Computed values

Crystal	Symmetry	Case	Theory	Remark	Result
C7H7FN2S	P21/c	-	HSE06	-	theoretical smallest valence-to-conduction band separation at the same k-point 4.50 eV; bandgap calculated with spin–orbit coupling (SOC) 4.47 eV
TaMo3Se4S2Te2	Cm	-	r²SCAN	-	theoretical band-gap energy 0.0 eV
Re3TiS4Te4	R3m	-	HSE06	-	DOS within ~0.4 eV of EF 0.299 states/eV per atom
YAl7N8	Cm	-	HSE06	-	bandgap calculated with spin–orbit coupling (SOC) 4.53 eV
niobium digermanide (NbGe2)	P6222	Cu at infinite dilution	r²SCAN	it replaces Ge; with a chemical potential of -0.07 eV for the replaced atom	solution energy relative to the elemental solute 0.40 eV
TiFeSn	Pnma	-	r²SCAN	-	largest spin magnetic moment in an atom-centered sphere 2.62 μB; splitting between spin-up and spin-down bands averaged over the top 1 eV of filled states 0.078 eV; splitting between spin-up and spin-down bands averaged over the bottom 1 eV of empty states 0.048 eV; largest transport spin polarization 7 %; E(best non-AM order) − E(best AM order) 14 meV per magnetic atom
TiNiSi-type MnCoSi	-	-	r²SCAN	-	real part of the dielectric function at 633 nm 5.6; imaginary permittivity ε″ at 633 nm 25
LaInTeO6	P-31c	600 K	r²SCAN	-	grain-interior phonon thermal conductivity parallel to a at 100 nm grain size 2.6 W m-1 K-1; lattice thermal conductivity along the b axis within a single 100 nm grain 2.6 W m-1 K-1; c-axis lattice thermal conductivity of a single 100 nm grain 2.1 W m-1 K-1
C13H11N3O3S	C2	-	r²SCAN + SOC	-	spin-splitting energy ΔE (VB) 0.00 meV; conduction-band spin splitting Δc 0.00 meV
Rb3Er2Cl9	P-3m1	-	HSE06, on the structure from r²SCAN+rVV10	-	electronic contribution to the relative permittivity at the HSE06 level 2.69
Pb3In4O9	R32	-	LAK	-	theoretical band-gap energy 2.4 eV
RbPb2InCl8	P2/m	-	r²SCAN+rVV10	-	mean energy of the filled indium 5s states measured from the valence band edge -6.58 eV; In 5p electron count per atom (filled states) 1.4; Cl 3p electron count per atom (filled states) 5.5; mean energy of the filled chlorine 3p states measured from the valence band edge -1.75 eV
La4Ni3FeO12	P-1	-	r²SCAN+U	-	La 5d electron count per atom (filled states) 1.1; centre of gravity of the occupied La 5d states with respect to the Fermi energy -3.43 eV; La 4f electron count per atom (filled states) 0.2; centre of gravity of the occupied La 4f states with respect to the Fermi energy -2.55 eV; Ni 3d electron count per atom (filled states) 8.1; centre of gravity of the occupied Ni 3d states with respect to the Fermi energy -3.79 eV
Sr2CaPt4In3	P-4m2	-	r²SCAN	-	unscreened plasma frequency 4.16 eV; root mean square (RMS) electron velocity on the Fermi surface 5.68 ×10⁵ m/s; ρλ 17.0 ×10⁻¹⁶ Ω m²; plasma frequency along the direction where it is lowest 3.70 eV; highest plasma frequency ωp in any direction 4.37 eV; ρ0λ along the best axis 15.4 ×10⁻¹⁶ Ω m²
Cs2TcClF5	I4mm	-	r²SCAN	-	enthalpy of formation -2.7 eV/atom
Ni2GaGe3	P-4m2	double counting: fixed, bands: r2scan, kelvin: 600	r²SCAN+DMFT at 600 K with a fixed double counting, paramagnetic	-	DMFT spectral gap in the paramagnetic state 0.0 eV; DMFT mass enhancement 1/Z 1.10; γ_DMFT per f.u. 5.6 mJ/(mol K²); largest dynamically screened local magnetic moment along a single axis in the paramagnetic phase (DMFT) 0.00 μB; largest instantaneous local magnetic moment along one axis from DMFT 0.98 μB